Formula & Space group & Method & m$_n$* parallel to the (001) plane [m₀] \\
\hline
NaCoFeF$_6$ & No. 163 & r2SCAN+U & 49 \\